Simulation summary

monoclinic Cu2GeTe2 [C2/c, monoclinic] / r2SCAN+rVV10 / interband absorption edge: 0.58 eV / solar absorptance of an opaque sample: 48 % / luminous transmittance T_lum for a 10 nm thin film: 25 % / width of the photon-energy range with hyperbolic dispersion: 0.00 eV / average interband ε₂ between 800 and 2500 nm: 19
rhombohedral palladium platinum selenide PdPt3Se8 [R-3m, rhombohedral] / r2SCAN+rVV10 / interband absorption edge: 0.37 eV / solar absorptance of an opaque sample: 53 % / luminous transmittance T_lum for a 10 nm thin film: 22 % / width of the photon-energy range with hyperbolic dispersion: 0.00 eV / average interband ε₂ between 800 and 2500 nm: 7.8